Crystal & Symmetry & Functional & Remark & Result \\
\hline
Pb2MnWO6 & P2_1/c & LC-ωPBE & not the ground state; doubtful & unit-cell volume 261.9 Å³; number of atoms in the cell 20 \\
T2-molybdenum borosilicide & - & r2SCAN & - & unit-cell volume (Z = 4) 402.2 Å³; volume per atom 12.57 Å³ \\
Cu2ZnSnS4 & I-4 & rev-vdW-DF2 & - & unit-cell volume 327.3 Å³; number of formula units Z 2 \\
MnFeSn & Pnma & PBEsol & - & unit-cell volume (Z = 4) 173.9 Å³ \\
C$_{10}$H$_{12}$P$_{2}$O$_{4}$ & P-1 & r2SCAN+D3(BJ) & - & unit-cell volume (Z = 1) 292.8 Å³ \\
CuNiCo & Imm2 & EAM (force field) & - & unit-cell volume 67.56 Å³; number of atoms in the cell 6 \\
WC-type ZrSe & - & HSE06 & - & unit-cell volume (Z = 1) 39.48 Å³ \\
Sc$_{3}$CSe$_{2}$ & Immm & r2SCAN & - & unit-cell volume 213.4 Å³; number of formula units Z 2; volume per atom 17.78 Å³ \\